Calculated properties

Calculations on an indium-for-gold substitution (next to 10 Ag and 2 Au) in triclinic Au₃Ag₇ [P1̄] (site fraction 1/9) with DFT (r2SCAN) (remark: doubtful) yield a ΔE_sub of 0.0 eV.
With DFT (PBEsol), we obtain for a cadmium-for-silver substitution (site 2 of 4) in tetragonal Ag₉Ga₂Sn [P4/mmm] (site fraction 1/18) (remark: doubtful) a ΔE_sub of 0.1 eV.